First-principles data

[r²SCAN+rVV10] BaAg2Te2 (space group Pnma), Vac_Ag[0] defect, Ag-rich growth conditions, 4c site at fractional coordinates (0.06, 0.25, 0.55): unrelaxed formation energy = 0.45 eV
[GGA-PBEsol] CrPbS2 (space group R-3m): net moment = 0.70 μB/atom
[r²SCAN] PrZr3F15 (space group R3m): nearest neighbours (Zr–F) = 1.98 Å, nearest neighbours (Pr–F) = 2.36 Å
[r²SCAN] Ag5SiS4 (space group Pmmn): absorption of a small sphere in water (400 to 700 nm) = 7.5 μm²/μm³, absorption of a small sphere in water (700 to 1350 nm) = 3.5 μm²/μm³
[r²SCAN+rVV10] Ba2VSe5 (space group Cm): permittivity at 633 nm (ε1) = 7.9, permittivity at 633 nm (ε2) = 5.8
[r²SCAN] Y2Mg (space group Cmcm), (010) surface, ending in Mg over Y: outer atoms move out from slab middle (Mg) = 0.07 Å
[r²SCAN] Fe3Co2Pt3 (space group Immm): nearest neighbours (Fe–Co) = 2.50 Å, nearest neighbours (Co–Pt) = 2.58 Å, nearest neighbours (Fe–Pt) = 2.65 Å
[r²SCAN] MnCuAu2 (space group Fm-3m): plasma frequency = 6.02 eV, rms Fermi velocity = 8.58 ×10⁵ m/s, resistivity times mean free path = 12.0 ×10⁻¹⁶ Ω m²
[HSE] bixbyite indium sesquioxide (space group Ia-3), O_i–O_i pair: transition level above valence band (+2/+1) = 0.70 eV, transition level below conduction band (+2/+1) = 1.91 eV, transition level above valence band (+1/0) = 1.10 eV, transition level below conduction band (+1/0) = 1.50 eV, transition level above valence band (0/-2) = 2.40 eV, transition level below conduction band (0/-2) = 0.20 eV
[r²SCAN+rVV10] Pn-3m SiC2N4(110) on C2/c Y2SiO5(20-1): work of separation = 0.81 J/m², shortest distance across = 1.60 Å, interface dipole = -0.01 eV
[HSE] Ga6As5Sb (space group Cm): energy of formation = -0.28 eV/atom
[r²SCAN+rVV10] Sb2TeSe2 (space group R-3m): electron mass (in the ab plane) = 0.11 m_e, electron mass (along c) = 0.25 m_e
[MACE-MPA-0 (machine-learned potential)] TiV5Cr2 (space group I4/mmm): elastic constant C44 = 34.95 GPa, Poisson's ratio (Hill average) = 0.382, longitudinal speed of sound in a polycrystal = 6.273 km/s, transverse speed of sound in a polycrystal = 2.742 km/s, elastic Debye temperature = 389.9 K
[r²SCAN with HSE06 band edges] InAlAs2(110) contacted by Pt (remark: this method failed a lab check: a barrier's change between two contacts on one III–V crystal; this method failed a lab check: a barrier's change between two nitrides or other such compounds on Si or Ge): hole barrier = 0.76 eV
[r²SCAN+rVV10] OsBr2Cl6 (space group P2_1/c): calculated band gap = 0.68 eV
[r²SCAN] CaAu2Ge2 (space group I4/mmm), (112) surface: work function = 4.38 eV
[optB88-vdW] ScZrTi2P2 (space group I4mm): calculated band gap = 0.00 eV
[r²SCAN+rVV10] CsRb3K2I6 (space group C2/m): field gradient Vzz (Cs) = -1.95 ×10²¹ V/m², field gradient's asymmetry (Cs) = 0.14, quadrupole coupling size (Cs) = 0.162 MHz, highest NQR line (Cs) = 0.035 MHz, field gradient Vzz (K) = 0.142 ×10²¹ V/m², field gradient's asymmetry (K) = 0.34
[PBEsol+DMFT] PdRhAl4 (space group P4/mmm), superlattice with a 1 + 1 repeat: largest lasting moment of a d shell in the paramagnet = 0.036 μB, largest instantaneous moment of a d shell = 1.059 μB, mass enhancement of the quasiparticles = 1.015
[r²SCAN] a-Si0.78Sr0.22O1.34N0.29 (remark: a learned potential made the glass): formation energy = -2.639 eV/atom
[revPBE] rocksalt cobaltous oxide (remark: the same as without the splitting, since it is a metal in revPBE): highest phonon at Γ with LO-TO splitting = 340 cm⁻¹; vs lab value: zone-centre LO phonon = 520 cm⁻¹ (rock-salt, neutron scattering)
[HSE06+D3] tetragonal CHN (space group I4mm), at 4 GPa: volume = 10.3 Å³/atom
[HSE06 + spin-orbit coupling] GaN/Al0.1875Ga0.8125N (substrate: AlN(0001)): electron barrier from the first layer into the second = 0.221 eV, calculated first layer's gap = 3.325 eV, calculated second layer's gap = 3.693 eV
[r²SCAN] Ba3CS (space group P-1): density = 3.75 g/cm³, energy above competing phases = 17 meV/atom, cohesive energy = 4.34 eV/atom, states at Fermi level = 0.32 per eV per atom
[r²SCAN+U] SrLaCoO4 (space group Cmcm): shear modulus = 95.6 GPa, Young's modulus = 240 GPa, Poisson ratio = 0.25, density = 6.53 g/cm³, hydrostatic bulk modulus = 162 GPa, universal anisotropy index = 0.19
[r²SCAN] Sr2Pt2GaAl (space group Ibam): nearest neighbours (Pt–Al) = 2.54 Å, nearest neighbours (Pt–Ga) = 2.58 Å, nearest neighbours (Sr–Ga) = 3.30 Å
[r²SCAN+rVV10] Cd2ZrF8·6H2O (space group C2/c): energy above hull = 0.0 meV/atom, cohesive energy = 4.01 eV/atom, density = 3.52 g/cm³; vs lab value: density = 3.3 g/cm³
[r²SCAN] ZrTa2C3 (space group Immm): states at the Fermi level per eV per atom of its element (Zr 4d) = 0.31, states at the Fermi level per eV per atom of its element (Ta 5d) = 0.41, states at the Fermi level per eV per atom of its element (C 2p) = 0.15
[r²SCAN] Rb2CdP2O7 (space group P2_1/c) (remark: without LO-TO splitting): top optical phonon = 1202 cm-1
[r²SCAN] PtSi(110) contact on Si0.5Ge0.5(111) with Se at the Ge or Si site of the interface, 0.63·10¹⁴ at./cm² (remark: the reference site may not be converged; an idealized interface; this method failed its lab check): segregation energy (from the interior of Si0.5Ge0.5) = -1.65 eV, segregation energy (from the interior of PtSi) = -2.48 eV
[r²SCAN] MgGaAlTe2Se2 (space group P1) (remark: signs depend on the cell's orientation): second-harmonic coefficient (d14) = 33.7 pm/V, second-harmonic coefficient (d23) = 12.9 pm/V, second-harmonic coefficient (d22) = 11.3 pm/V, second-harmonic coefficient (d32) = -8.19 pm/V, second-harmonic coefficient (d12) = -4.56 pm/V, second-harmonic coefficient (d33) = -4.39 pm/V
[r²SCAN with HSE06 band edges] aragonite calcium carbonate, Pr_Ca defect (remark: further charges may be stable; 4f levels left out): transition level above valence band (+1/-1) = 4.28 eV, transition level below conduction band (+1/-1) = 1.93 eV